Within r2SCAN, Al2IrO5 [C2/c] is found to have a unit-cell volume (Z = 4) of 306.2 Å³ and a volume per atom of 9.570 Å³.
tetragonal In2Li3Ni3 [I-42d, no. 122] was studied in r2SCAN, where its unit-cell volume equals 443.8 Å³, its number of atoms in the cell equals 32 and its volume per atom equals 13.87 Å³.
orthorhombic Ge3Ni2Sc2 [Cmcm, no. 63] was studied in r2SCAN, where its unit-cell volume equals 439.9 Å³ and its number of formula units Z equals 4.
rhombohedral AuBa2ClO2 [R-3m, no. 166] was studied in HSE06, where its unit-cell volume (hexagonal axes) equals 469.4 Å³, its number of atoms in the cell equals 18 and its volume per atom equals 26.08 Å³.
monoclinic Al2Ga2O8Si [C2/m, no. 12] was studied in r2SCAN, where its unit-cell volume equals 256.4 Å³, its number of formula units Z equals 2 and its volume per atom equals 9.863 Å³.
Within BLYP, cubic NbRh7 [Fm-3m, no. 225] is found to have a unit-cell volume (32 atoms) of 486.8 Å³ and a volume per atom of 15.21 Å³.
TiNbRu3Al [Amm2] was studied in BEEF-vdW, where its unit-cell volume equals 177.9 Å³, its number of formula units Z equals 2 and its volume per atom equals 14.83 Å³.
Within r²SCAN+rVV10, Ca(SH)Br [P63mc] is found to have a unit-cell volume (Z = 2) of 194.9 Å³.
hexagonal SSeW [P-6m2, no. 187] was studied in PBE+D3(BJ), where its unit-cell volume (6 atoms) equals 111.5 Å³ and its volume per atom equals 18.59 Å³.
rhombohedral GeSbTe3 [R-3, no. 148] was studied in rev-vdW-DF2, where its unit-cell volume (hexagonal axes) equals 972.1 Å³ and its number of formula units Z equals 6.
Within r²SCAN+rVV10, Hf4SnTe5 [C2/m] is found to have a unit-cell volume of 561.2 Å³ and a number of formula units Z of 2.
Within r²SCAN+D3(BJ), Al4SnSiSe2 [I-4] is found to have a unit-cell volume of 396.3 Å³ and a number of formula units Z of 2.
monoclinic Au3H6Li2 [C2/m, no. 12] was studied in optB88-vdW, where its unit-cell volume equals 268.6 Å³ and its number of atoms in the cell equals 22.
Within r2SCAN, trigonal BaHfO6W [P312, no. 149] is found to have a unit-cell volume of 142.2 Å³ and a number of formula units Z of 1.
Within PBE, cubic CW [F-43m, no. 216] is found to have a unit-cell volume of 104.6 Å³ and a number of atoms in the cell of 8.
Within r2SCAN, tetragonal AlAsBa2MnO3 [P4/nmm, no. 129] is found to have a unit-cell volume (Z = 2) of 272.8 Å³.
rhombohedral AgSbTe3 [R-3m, no. 166] was studied in r²SCAN+D4, where its unit-cell volume (hexagonal axes) equals 871.2 Å³ and its number of formula units Z equals 6.
Cs2TlAlCl6 [P4/mmm] was studied in PBEsol, where its unit-cell volume (10 atoms) equals 309.4 Å³ and its volume per atom equals 30.94 Å³.
tetragonal Ag2BeGeS4 [I-4, no. 82] was studied in HSE06, where its unit-cell volume equals 317.6 Å³ and its number of atoms in the cell equals 16.
GdPt2 [Fd-3m] was studied in BEEF-vdW, where its unit-cell volume equals 471.1 Å³ and its number of formula units Z equals 8.
Within r2SCAN, tetragonal GePt5V [P4/mmm, no. 123] is found to have a unit-cell volume (7 atoms) of 108.9 Å³ and a volume per atom of 15.56 Å³.
Within PBEsol, Ti6Bi2P [P-62m] is found to have a unit-cell volume of 159.3 Å³ and a number of formula units Z of 1.
tetragonal CoCuPt2 [P4/mmm, no. 123] was studied in LDA, where its unit-cell volume (Z = 1) equals 51.12 Å³.
Within PBE, rhombohedral BiH2NbO6 [R-3, no. 148] is found to have a unit-cell volume (hexagonal axes, Z = 3) of 294.6 Å³.
Within Stillinger-Weber (force field), hexagonal ordered Hg0.5Zn0.5Se [P6_3mc, no. 186] is found to have a unit-cell volume (8 atoms) of 202.2 Å³.
monoclinic Bi4F2O5 [P2_1, no. 4] was studied in r2SCAN, where its unit-cell volume (44 atoms) equals 788.5 Å³ and its volume per atom equals 17.92 Å³.
monoclinic AlPS2 [P2/c, no. 13] was studied in PBEsol, where its unit-cell volume equals 146.3 Å³ and its number of atoms in the cell equals 8.
Na2K [P63/mmc] was studied in PET-OMAD-S (machine-learned potential), where its unit-cell volume (Z = 4) equals 560.1 Å³.
tetragonal Ag3BaY2 [P4/mmm, no. 123] was studied in r2SCAN, where its unit-cell volume equals 159.7 Å³ and its number of atoms in the cell equals 6.
Within r²SCAN+U, tetragonal FeO4Ta [I4_1md, no. 109] is found to have a unit-cell volume of 267.4 Å³ and a number of formula units Z of 4.
SnBrF [Aem2] was studied in r2SCAN, where its unit-cell volume equals 295.0 Å³ and its number of formula units Z equals 4.
Within PBEsol, monoclinic HfNb2Si8Ti [P2, no. 3] is found to have a unit-cell volume (12 atoms) of 174.8 Å³.